Computed values

compound, symmetry, functional, estimated Stokes shift of Ce³⁺ [eV], estimated width of each of Ce³⁺'s two emission bands at 300 K [meV]
orthorhombic Rb₅Gd₂Sc₃O₁₀, No. 63, an estimate of Ce³⁺'s light (r2SCAN+U ΔSCF and a learned potential's force constants), 0.28, 232
Li3SrAlO4, P-1, an estimate of Ce³⁺'s light (r2SCAN+U ΔSCF and a learned potential's force constants), 0.23, 191